{"compound": "orthorhombic BrClSn", "space_group": "Pnma", "method": "r2SCAN+rVV10", "theoretical least direct gap [eV]": 2.93, "theoretical band gap with spin-orbit coupling [eV]": 2.86}
{"compound": "rhombohedral CaO₂V", "space_group": "R-3m", "method": "r2SCANh", "theoretical least direct gap [eV]": 3.04, "density [g/cm³]": 4.44}
{"compound": "monoclinic PmPr₂S₆Tl₃", "space_group": "C2/m", "method": "HSE06", "remark": "4f levels left out", "theoretical least direct gap [eV]": 2.76, "theoretical band gap with spin-orbit coupling [eV]": 2.14, "theoretical least direct gap with spin-orbit coupling [eV]": 2.59}
{"compound": "trigonal NpO₆PtSr", "space_group": "P-31c", "method": "r²SCAN", "theoretical least direct gap [eV]": 1.80, "theoretical band gap with spin-orbit coupling [eV]": 1.61}
{"compound": "cubic H₆PSi₃", "space_group": "I2₁3", "method": "r²SCAN", "theoretical least direct gap [eV]": 4.49}
{"compound": "cubic CeIrO₆Ra₂", "space_group": "Fm-3m", "method": "HSE06", "theoretical least direct gap [eV]": 1.36}
{"compound": "monoclinic Cs₂HIS", "space_group": "P2₁/m", "method": "HSE06", "theoretical least direct gap [eV]": 4.54, "theoretical band gap with spin-orbit coupling [eV]": 4.48, "theoretical least direct gap with spin-orbit coupling [eV]": 4.48}
{"compound": "triclinic CsK₂Mg₄Ga₄(NO)F₂₄·H₂O", "space_group": "P1", "method": "r²SCAN", "theoretical least direct gap [eV]": 1.75}
{"compound": "trigonal P₂Pd₃S₈", "space_group": "P-3m1", "system": "r2SCAN+rVV10 optimized structure", "method": "DD-RSH-CAM with spin-orbit coupling", "theoretical least direct gap [eV]": 3.47}
{"compound": "rhombohedral Bi₂GeTe₄", "space_group": "R-3m", "method": "HSE06", "theoretical least direct gap [eV]": 1.03, "measured": "band gap = 0.19 eV (trigonal)"}
{"compound": "monoclinic NaO₈Tc₂Tl₃", "space_group": "C2/m", "method": "HSE06", "theoretical least direct gap [eV]": 1.41}
{"compound": "TlZnInBr4", "space_group": "P21/m", "method": "HSE06", "theoretical least direct gap [eV]": 3.75, "theoretical band gap with spin-orbit coupling [eV]": 3.42, "theoretical least direct gap with spin-orbit coupling [eV]": 3.51}